Q: What does r2SCAN give for LaCuGaAl$_2$ (space group Imm2, no. 44)?
A: The shear modulus G is 54.6 GPa, the Young's modulus is 135 GPa, the ν is 0.24, the mass per unit volume is 5.59 g/cm3, the bulk modulus (K) is 85.5 GPa and the elastic anisotropy index Aᵁ is 0.43.

Task: estimate the r2SCAN result for Ag$_6$Ga$_5$Al (space group C2/m, no. 12).
Answer: 3p-projected electron count per Al site in the occupied bands 2.2 and centre of gravity of the occupied Al 3p states with respect to the Fermi energy -4.08 eV

Task: estimate the GW (G0W0@r2SCAN) result for β-ZrMo$_2$O$_8$.
Answer: calculated VBM–CBM gap 4.77 eV

Task: estimate the r2SCAN with HSE06 band edges result for Zn vacancy in Zn2AlO2N (space group Cmc21).
Answer: (-/2-) level relative to the valence band maximum 2.69 eV and (-/2-) level's depth below the conduction band minimum 0.62 eV